Task: estimate the PET-OMAD-S (machine-learned potential) result for Pb4SSe2Te [Imma] (Imma order with 46% unlike pairs).
Answer: total-energy difference E − E(ordered P2/m) -0.023 meV per atom